Computed values

Pd₃Pt₇Cu₂ in P2/m / r²SCAN / unit-cell volume (12 atoms) 178.8 Å³